We ran DFT-r2SCAN on Ti₆N in P-31m and found that its unit cell volume (Z = 1) is 107.7 Å³.
When Co₄PtNi₈ in C2/m is calculated with DFT-r2SCAN, the unit-cell volume (Z = 2) is 286.5 Å³ and the volume per atom is 11.02 Å³.
We ran DFT-r2SCAN on La2InGe in P4/mmm and found that its unit cell volume (4 atoms) is 113.4 Å³.
When TaC in P63/mmc is calculated with DFT-r2SCAN, the cell volume is 88.64 Å³ and the number of atoms in the cell is 8.